| crystal | space group | case | theory | remark | result |
|---|---|---|---|---|---|
| BaSi in contact with 4H-SiC(0001) | - | - | r²SCAN | - | specific interface energy γ$_{i}$ 1.76 J/m^2 |
| Mn3IrGe | P213 | dilute Zn solute | r²SCAN | it replaces Mn | solution energy referenced to the solute chemical potential at saturation 0.10 eV; volume change of the host lattice 0.4 Å³ per solute atom |